Compound	System	Method	Remark	SD of the (+1/0) level above E<sub>V</sub> over sites [eV]	SD of the (0/-1) level above E<sub>V</sub> over sites [eV]	SD of the (+1/-1) level above E<sub>V</sub> over sites [eV]
amorphous SrTiO3	Ta on Ti's site	HSE06	this method failed its lab check; a learned potential made the glass; the carrier often lies away from the defect	0.16	0.17	0.13